| compound | space group | functional | result |
|---|---|---|---|
| Nb$_{5}$Ti$_{3}$C$_{4}$ | #156 | PET-OMat-S (machine-learned potential) | unit cell volume (12 atoms) 164.1 Å³ |
| AlIn$_{2}$Sc$_{3}$N$_{6}$ | #8 | SevenNet-l3i5+D3(BJ) (machine-learned potential) | unit cell volume (Z = 2) 272.7 Å³ |
| HgSbAs | #160 | PBEsol | unit cell volume (hexagonal axes) 234.5 Å³; number of formula units Z 3; volume per atom 26.05 Å³ |
| HgCd$_{2}$ZnS$_{4}$ | #121 | HSE06 | unit cell volume 385.7 Å³; number of formula units Z 2 |
| RuAuLaO$_{4}$ | #26 | r2SCAN | unit cell volume (Z = 10) 963.2 Å³; volume per atom 13.76 Å³ |
| cubic strontium zirconium oxide | #221 | PBE | unit cell volume (Z = 1) 72.77 Å³ |
| GaLiSiO$_{4}$ | #12 | MACE-MPA-0 (machine-learned potential) | unit cell volume (28 atoms) 274.9 Å³ |
| GaNaI$_{3}$Br | #14 | r²SCAN+rVV10 | unit cell volume (Z = 4) 904.1 Å³ |
| PdCuIn4 | I422 | PBEsol | unit cell volume (12 atoms) 233.6 Å³ |
| FeSc$_{2}$CaO$_{6}$ | #148 | PBEsol | unit cell volume (hexagonal axes) 347.0 Å³; number of atoms in the cell 30 |
| davemaoite (calcium metasilicate) | #221 | r2SCAN | unit cell volume 45.55 Å³; number of atoms in the cell 5 |
| SnZrF$_{6}$ | #13 | r²SCAN+rVV10 | unit cell volume 214.7 Å³; number of formula units Z 2 |